Simulation summary

Calculations on Hf4SiTe5 (C2/m) with r2SCAN+rVV10 yield a colour CIELAB (L*) of 71, a colour CIELAB (a*) of 0.00, a colour CIELAB (b*) of 9 and a colour CIELAB (C*) of 9.